r²SCAN+U+rVV10 gives Rb2WBr2Cl4 (space group I4/mmm) an electron density-of-states effective mass of 3.0 m_e, a Nc at 300 K of 1.3e+20 cm⁻³, a CB1–CB2 separation within the CBM spin channel of 0.97 eV, an effective mass (holes) of 7.3 m_e, a m*_DOS,h of 7.7 m_e and an effective valence band density of states (300 K) of 5.4e+20 cm⁻³.

r²SCAN+rVV10 gives Au(AsF6)F (space group P2_1/c) an electron density-of-states effective mass of 8.9 m_e, a Nc at 300 K of 6.6e+20 cm⁻³, a CB1–CB2 separation within the CBM spin channel of 0.00 eV, an effective mass (holes) of 5.3 m_e, a m*_DOS,h of 10 m_e and an effective valence band density of states (300 K) of 8.4e+20 cm⁻³.

r²SCAN gives Li4YNp3S8 (space group R-3m) an electron density-of-states effective mass of 0.43 m_e, a Nc at 300 K of 7.2e+18 cm⁻³, a CB1–CB2 separation within the CBM spin channel of 0.01 eV, an energy of the opposite-spin conduction band minimum above the CBM of 0.47 eV, an effective mass (holes) of 0.99 m_e and a m*_DOS,h of 2.4 m_e.

r²SCAN gives Fr3Lu(PO4)2 (space group P-3m1) an electron density-of-states effective mass of 0.38 m_e, a Nc at 300 K of 6e+18 cm⁻³, an energy of the next conduction band above the lowest one of 0.86 eV, an effective mass (holes) of 9.8 m_e, a m*_DOS,h of 20 m_e and an effective valence band density of states (300 K) of 2.3e+21 cm⁻³.

r²SCAN+rVV10 predicts that NH4BeCl3 (space group P1) has an electron density-of-states effective mass of 0.46 m_e, a Nc at 300 K of 7.9e+18 cm⁻³, an energy of the next conduction band above the lowest one of 1.08 eV, an effective mass (holes) of 11 m_e, a m*_DOS,h of 7.3 m_e and an effective valence band density of states (300 K) of 5e+20 cm⁻³.

r²SCAN+rVV10 gives Rb3Ag3MgCl8 (space group R-3m) an electron density-of-states effective mass of 0.40 m_e, a Nc at 300 K of 6.3e+18 cm⁻³, an energy of the next conduction band above the lowest one of 1.62 eV, an effective mass (holes) of 5.1 m_e, a m*_DOS,h of 13 m_e and an effective valence band density of states (300 K) of 1.1e+21 cm⁻³.

r²SCAN+U gives MnV2O5 (space group Cmcm) an electron density-of-states effective mass of 5.9 m_e, a Nc at 300 K of 3.6e+20 cm⁻³, a CB1–CB2 separation within the CBM spin channel of 0.13 eV, an effective mass (holes) of 5.7 m_e, a m*_DOS,h of 5.7 m_e and an effective valence band density of states (300 K) of 3.4e+20 cm⁻³.

r²SCAN+rVV10 predicts that TiVAt6 (space group P-31m) has an electron density-of-states effective mass of 1.5 m_e, a Nc at 300 K of 4.7e+19 cm⁻³, a CB1–CB2 separation within the CBM spin channel of 0.05 eV, an effective mass (holes) of 1.7 m_e, a m*_DOS,h of 6.9 m_e and an effective valence band density of states (300 K) of 4.5e+20 cm⁻³.